DFT results

Ba4S3O (space group P-43m, No. 215) by BEEF-vdW -> volume of the unit cell 311.4 Å³, number of formula units Z 1
Pb2SnSTe2 (space group Imm2, No. 44) by HSE12 -> volume of the unit cell 374.9 Å³, number of formula units Z 2
BaMgNH (space group P4/nmm, No. 129) by r2SCAN -> volume of the unit cell 132.5 Å³, number of atoms in the cell 8, volume per atom 16.56 Å³
ScIn3AlN5 (space group R3m, No. 160) by PET-MAD-S 1.6 (machine-learned potential) -> volume of the unit cell (hexagonal axes) 430.0 Å³, number of formula units Z 3
Ca2HfO4 (space group I4/mmm, No. 139) by MACE-MPA-0 (machine-learned potential) -> volume of the unit cell 201.5 Å³, number of atoms in the cell 14, volume per atom 14.39 Å³
cubic BaCl2 (space group Fm-3m, No. 225) by r2SCAN+rVV10 -> volume of the unit cell 387.4 Å³, number of atoms in the cell 12
Hf5Mn4Ru (space group P4/mmm, No. 123) by LDA (remark: doubtful) -> volume of the unit cell 149.6 Å³, number of formula units Z 1
TiRhPtPd (space group P-1, No. 2) by PBEsol -> volume of the unit cell 57.13 Å³, number of formula units Z 1
Cs2HgTe2 (space group I4/mmm) by r2SCAN+rVV10 -> volume of the unit cell (10 atoms) 546.8 Å³, volume per atom 54.68 Å³
Rb3SmF6 (space group P2_1/c, No. 14) by r2SCAN -> volume of the unit cell 429.0 Å³, number of atoms in the cell 20, volume per atom 21.45 Å³
K7AsS2 (space group Pnma) by HSE06+D3 -> volume of the unit cell (40 atoms) 1236 Å³, volume per atom 30.91 Å³
HfTi3Ru4 (space group Pmmm, No. 47) by r2SCAN -> volume of the unit cell 120.5 Å³, number of formula units Z 1
TlCdRhCl6 (space group P312, No. 149) by rMS-RPBEl -> volume of the unit cell (9 atoms) 280.9 Å³
IrNiSi (space group P6_3/mmc, No. 194) by PET-OMat-S (machine-learned potential) -> volume of the unit cell (Z = 2) 74.01 Å³
K2Ge2Se5 (space group P21/m) by r2SCAN+rVV10 -> volume of the unit cell 1137 Å³, number of formula units Z 4
BiP (space group R3m, No. 160) by PBEsol -> volume of the unit cell (hexagonal axes, Z = 3) 148.3 Å³